formula	symmetry	case	functional	static k value
RbAlTe2	C2/c	lattice fixed to that of CsAlTe2	r2SCAN+D3(BJ)	10